Simulation summary

## amorphous Co75B19C6
DFT-r2SCAN results
remark: a learned potential made the glass
material density: 8.222 g cm⁻³
mean number of nearest neighbours: 11.825
average nearest-neighbor bond length: 2.378 angstrom
ΔE_form: 0.093 eV/atom

## AlHg3La [I4mm], -1% biaxial strain in the (001) plane
DFT (LDA) results
V/N: 22.7 Å^3/atom

## wurtzite InN [P6_3mc], manganese replacing indium, 6.25% Mn
DFT-r2SCAN results
lattice parameter a: 3.531 angstrom
lattice parameter c: 5.703 angstrom
average bond length at the dopant site (4 nearest neighbors): 1.992 angstrom
change in cell volume per atom: -1.599 %

## Cs2PbClI4Br [I4mm]
DFT-HSE06 results
V/N: 45.1 Å^3/atom